First-principles data

## rubidium hexafluorotungstate(V) (RbWF6) (R-3)
DFT-LDA results
remark: doubtful: the cells may be in different spin or electronic states, so their differences needn't come from the stated change
calculated band gap: 0.00 eV

## CsRbLi2Br4 (Imm2), +2.4% shear strain between [100] and [010]
HSE06 hybrid DFT results
calculated band gap: 5.31 eV